DFT results

Formula & Space group & Case & Method & r2SCAN+U BTE mode-averaged phonon linewidth normalized by frequency at 300 K [%] & Relative contribution of phonon coherences to the lattice thermal conductivity at 300 K (BTE, r2SCAN+U) [%] \\
\hline
FeIrO4 & P2/c, #13 & temperature: 300 & Boltzmann equation in r²SCAN+U & 1.35 & 1.89 \\